Computed values

With DFT-r2SCAN, we obtain for an antiperovskite Ni3CdN(310) slab (no spin) a specific surface energy of 1.65 J m⁻².

With r2SCAN+rVV10, we obtain for the (110) surface of BeSnAsP [Cc] (remark: may be polar) a specific surface energy of 1.13 J m⁻².

With DFT-r2SCAN, we obtain for a tetragonal VW4Si3(211) slab [I4/mcm, no. 140] a specific surface energy of 2.54 J m⁻².

Calculations on a rhombohedral TlYS2(0001) slab [R-3m, no. 166] with r2SCAN+rVV10 yield a specific surface energy of 0.32 J m⁻².

With DFT-PBEsol, we obtain for a tetragonal Rh2MoO6(001) slab [P4_2/mnm, no. 136] (18.0 Å film) a specific surface energy of 1.57 J m⁻².

With r2SCAN+rVV10, we obtain for a tetragonal RbAgMoS4(130) slab [I-4, no. 82] (remark: may be polar) a specific surface energy of 0.31 J m⁻².

With DFT-r2SCAN, we obtain for a triclinic EuYBiAuO6(100) slab [P-1, no. 2] a specific surface energy of 0.73 J m⁻².

With DFT-r2SCAN, we obtain for a monoclinic BiGaO3(010) slab [Cm, no. 8] (remark: perhaps lowered by a distortion) a specific surface energy of 0.78 J m⁻².

Calculations on a tetragonal Cs2AuSn(100) slab [I-42m, no. 121] with DFT-r2SCAN yield a specific surface energy of 0.11 J m⁻².

With DFT-r2SCAN, we obtain for the (01-12) surface of Ta3Mn7FeAl [P3m1] a specific surface energy of 2.25 J m⁻².

Calculations on an orthorhombic TaWB(001) slab [Cmcm, no. 63] (TaWB termination above TaWB) with DFT-r2SCAN yield a specific surface energy of 4.00 J m⁻².

With r2SCAN+rVV10, we obtain for the (001) surface of Sr2Bi [I4/mmm] (ending in Sr over Bi) a specific surface energy of 0.52 J m⁻².